PET-OMAD-S+D3(BJ) (machine-learned potential) gives zinc-blende GaP [F-43m] a unit-cell volume of 156.4 Å³ and a number of formula units Z of 4. r2SCAN predicts that ZrTa₃C₄ [Cmmm] has a conventional cell volume (16 atoms) of 184.3 Å³.